First-principles data

Pd4Ag4Ge (I4/mmm) / rev-vdW-DF2 / energy of formation: -0.1 eV/atom
L12 AlZr3 / rVV10 / energy of formation: -0.3 eV/atom
RbLi2VSe4 (I-42m) / r2SCAN+rVV10 / energy of formation: -1.1 eV/atom
Ac2NI2Cl (Ibam) / r2SCAN+rVV10 / energy of formation: -2.2 eV/atom
ZnPt2Mn (R-3m) / PBEsol / energy of formation: -0.4 eV/atom
TiCrSiC3 (P3m1) / LAK / energy of formation: 0.1 eV/atom
CdRuSrH6 (Cm) / PBEsol (remark: doubtful: it relaxed to a cell whose proportions differ from the given one's by over 8%) / energy of formation: -0.3 eV/atom
BiSnBa2O6 (Fm-3m) / AM05 (remark: doubtful: it includes the strain energy of another functional's geometry) / energy of formation: -1.9 eV/atom
Ag2PbSeS (I4cm) / r2SCAN+rVV10 / energy of formation: -0.3 eV/atom
SnZrF8 (P42/m) / r2SCAN / energy of formation: -3.3 eV/atom
YHfIn6 (P4/mmm) / r2SCAN / energy of formation: -0.3 eV/atom
Al4Pd2Sc (R-3m) / PBEsol / energy of formation: -0.7 eV/atom
InNiLa (P-62m) / TPSS (remark: doubtful: it includes the strain energy of another functional's geometry) / energy of formation: -0.4 eV/atom
NiAsF (P21) / r2SCAN / energy of formation: -0.9 eV/atom
BiSnAu (F-43m) / HSE06 (remark: doubtful: it includes the strain energy of another functional's geometry) / energy of formation: 0.0 eV/atom
Pt4Ni5 (C2/m) / r2SCAN / energy of formation: -0.1 eV/atom
Y2FeRuC2 (Pmmm) / r2SCAN / energy of formation: -0.3 eV/atom
GaIn3 (Pmmn) / r2SCAN / energy of formation: 0.0 eV/atom
Ta3Zr (Fm-3m) / SevenNet-l3i5 (machine-learned potential) / energy of formation: 0.1 eV/atom
Ti3Ge (I-4) / r2SCAN / energy of formation: -0.5 eV/atom
InPd4Lu (F-43m) / HSE06 / energy of formation: -0.8 eV/atom
Pb2Rh3Ba (P6/mmm) / r2SCAN / energy of formation: -0.3 eV/atom
Rb2Mo2O5(C2O4)2·2H2O (P21/c) / r2SCAN+U+rVV10 / energy of formation: -1.6 eV/atom
BaB2S4 (R-3) / r2SCAN+rVV10 / energy of formation: -1.1 eV/atom
Ca4NF5 (Immm) / r2SCAN+rVV10 / energy of formation: -3.5 eV/atom
Ni5Ga2Al (Cmmm) / r2SCAN / energy of formation: -0.4 eV/atom
BaPd7ClF15 (R3) / r2SCAN0 / energy of formation: -1.9 eV/atom
HfPt2S6 (C2/m) / HSE06+D3(BJ) / energy of formation: -0.9 eV/atom
PdNb2S4 (C2/m) / r2SCAN / energy of formation: -1.0 eV/atom
Ta2TiC3 (Immm) / PBEsol / energy of formation: -0.8 eV/atom
SiGeO4 (Pnc2) / optB86b-vdW / energy of formation: -2.3 eV/atom
NpPbNa2S4 (P2/m) / r2SCAN / energy of formation: -1.5 eV/atom